Task: estimate the r2SCAN+U result for trigonal NiCuAgF6 (P-31c, #163).
Answer: slope of E_g versus pressure -28.2 meV/GPa, calculated slope of E_g versus the natural logarithm of volume 1.82 eV, calculated derivative of the smallest direct gap with respect to ln V 1.83 eV, volume dependence of the magnetic moment, ∂ln m/∂ln V 0.38 and bulk modulus under hydrostatic loading 64.8 GPa

Task: estimate the r²SCAN result for K2Co3S4 (Fmmm).
Answer: slope of E_g versus pressure 12.2 meV/GPa, calculated slope of E_g versus the natural logarithm of volume -0.32 eV, calculated derivative of the smallest direct gap with respect to ln V -0.40 eV, volume dependence of the magnetic moment, ∂ln m/∂ln V 0.02 and bulk modulus under hydrostatic loading 26.2 GPa

Q: What does r²SCAN give for orthorhombic CrSc2TeO8 (Cmmm, #65)?
A: The slope of E_g versus pressure is 0.5 meV/GPa, the calculated slope of E_g versus the natural logarithm of volume is -0.10 eV, the calculated derivative of the smallest direct gap with respect to ln V is -0.19 eV, the volume dependence of the magnetic moment, ∂ln m/∂ln V is 0.58 and the bulk modulus under hydrostatic loading is 192 GPa.

Q: What does r²SCAN give for TeO3 (R-3c)?
A: The slope of E_g versus pressure is 54.5 meV/GPa, the calculated slope of E_g versus the natural logarithm of volume is -5.69 eV, the calculated derivative of the smallest direct gap with respect to ln V is -6.17 eV and the bulk modulus under hydrostatic loading is 104 GPa.

Task: estimate the r2SCAN+rVV10 result for trigonal ordered ZnTe0.8Se0.2 (P3m1, #156).
Answer: slope of E_g versus pressure 25.1 meV/GPa, calculated slope of E_g versus the natural logarithm of volume -1.36 eV, calculated derivative of the smallest direct gap with respect to ln V -1.36 eV and bulk modulus under hydrostatic loading 54.2 GPa

Task: estimate the r2SCAN+rVV10 result for monoclinic Na4GeSe4·14H2O (C2, #5).
Answer: slope of E_g versus pressure 83.7 meV/GPa, calculated slope of E_g versus the natural logarithm of volume -1.91 eV, calculated derivative of the smallest direct gap with respect to ln V -2.27 eV and bulk modulus under hydrostatic loading 22.8 GPa

Task: estimate the r²SCAN result for BaH2TeO2F4 (Pmn21).
Answer: slope of E_g versus pressure -19.7 meV/GPa, calculated slope of E_g versus the natural logarithm of volume 0.76 eV and bulk modulus under hydrostatic loading 38.4 GPa

Task: estimate the r2SCAN+rVV10 result for trigonal Ba3OS2 (P-3m1, #164).
Answer: slope of E_g versus pressure -27.4 meV/GPa, calculated slope of E_g versus the natural logarithm of volume 1.45 eV, calculated derivative of the smallest direct gap with respect to ln V 1.90 eV and bulk modulus under hydrostatic loading 53.0 GPa